Computed values

non-crystalline WO3, substitutional P impurity at the W site (PW), mean over sites, Fermi level at the valence band's top, against black P and bcc W | r2SCAN (remark: the same calculation in HSE06 failed its lab check; a learned potential made the glass) | formation energy of the 0 charge state: 2.15 eV | formation energy of the -1 charge state: 2.63 eV | formation energy of the -2 charge state: 5.30 eV